According to MS1, Hf<sub>2</sub>SiGeO<sub>8</sub> in #119 has a unit cell volume of 267.8 Å³ and a number of formula units Z of 2. According to r²SCAN+rVV10, HfHgSe<sub>2</sub> in #160 has a unit-cell volume (hexagonal axes, Z = 3) of 325.3 Å³ and a volume per atom of 27.11 Å³. At the HSE06 level, SnPb<sub>2</sub>S<sub>2</sub>Te in #164 shows a volume of the conventional unit cell of 169.7 Å³, a number of atoms in the cell of 6 and a volume per atom of 28.29 Å³. According to HISS+SOC, RuTa<sub>4</sub> in #87 has a cell volume V (10 atoms) of 169.7 Å³. According to r²SCAN+rVV10, Ta4MoSe10 in Cm has a cell volume V of 657.0 Å³ and a number of atoms in the cell of 30. According to r²SCAN, IrCoY<sub>2</sub>Si<sub>4</sub> in #38 has a volume of the conventional unit cell of 271.4 Å³ and a number of atoms in the cell of 16. According to PBEsol, Al<sub>8</sub>Ni<sub>2</sub>Pt<sub>3</sub>AgIr<sub>2</sub> in #38 has a cell volume V (32 atoms) of 437.7 Å³. According to PET-OMat-S (machine-learned potential), Zn2InAl2 in I4/mmm has a unit cell volume (Z = 2) of 191.7 Å³.